Calculated properties

Calculations on HfCu₃ (Pmmn) with r2SCAN, quasi-harmonic to first order, at constant pressure, with the electrons' part, if any yield a heat capacity at constant pressure at 300 K (r2SCAN) of 98.8 J/(mol K). With r2SCAN+rVV10, quasi-harmonic to first order, at constant pressure, with the electrons' part, if any, we obtain for Ba3V2O8 (R-3m) a heat capacity at constant pressure at 300 K (r2SCAN) of 259 J/(mol K). With r2SCAN, quasi-harmonic to first order, at constant pressure, with the electrons' part, if any, we obtain for tetragonal SrMoO₄ a heat capacity at constant pressure at 300 K (r2SCAN) of 115.8 J/(mol K). Measurements on it find a heat capacity of 27.982 cal/(mol K) (298 K). With r2SCAN, quasi-harmonic to first order, at constant pressure, with the electrons' part, if any, we obtain for Y₂B₅ (P2₁/c) a heat capacity at constant pressure at 300 K (r2SCAN) of 112.7 J/(mol K). With r2SCAN, quasi-harmonic to first order, at constant pressure, with the electrons' part, if any, we obtain for BeW₆O₁₂ (R3) a heat capacity at constant pressure at 300 K (r2SCAN) of 342 J/(mol K). Calculations on MnNi2Ge3 (Pnma) with r2SCAN, quasi-harmonic to first order, at constant pressure, with the electrons' part, if any yield a heat capacity at constant pressure at 300 K (r2SCAN) of 144.0 J/(mol K). Calculations on Be2SiO4 (Pc) with r2SCAN, quasi-harmonic to first order, at constant pressure, with the electrons' part, if any yield a heat capacity at constant pressure at 300 K (r2SCAN) of 95.9 J/(mol K). Measurements on Be2SiO4 (phenacite, R-3) find a heat capacity of 22.84 cal/(mol K) (298 K). With r2SCAN, quasi-harmonic to first order, at constant pressure, with the electrons' part, if any, we obtain for rhombohedral alite (Ca₃SiO₅) a heat capacity at constant pressure at 300 K (r2SCAN) of 171.0 J/(mol K). Experimentally, it has a heat capacity of 41.01 cal/(mol K) (hatrurite, 298 K). Calculations on Ba₂YMn₃O₇ (Pmmm) with r2SCAN, quasi-harmonic to first order, at constant pressure, with the electrons' part, if any yield a heat capacity at constant pressure at 300 K (r2SCAN) of 283 J/(mol K). With r2SCAN+rVV10, quasi-harmonic to first order, at constant pressure, with the electrons' part, if any, we obtain for Ga₂GeTe (I4̄2d) a heat capacity at constant pressure at 300 K (r2SCAN) of 95.2 J/(mol K). With r2SCAN, quasi-harmonic to first order, at constant pressure, with the electrons' part, if any, we obtain for karrooite (MgTi₂O₅) (Cmcm) a heat capacity at constant pressure at 300 K (r2SCAN) of 148.8 J/(mol K). Measurements on it find a heat capacity of 147 J/(mol K) (298.15 K). Calculations on Mn₃AlC (Pm3̄m) with r2SCAN, quasi-harmonic to first order, at constant pressure, with the electrons' part, if any yield a heat capacity at constant pressure at 300 K (r2SCAN) of 106.5 J/(mol K). In the lab, Mn3AlC (Pm-3m) shows a heat capacity of 124.4 J/(mol K) (305.15 K).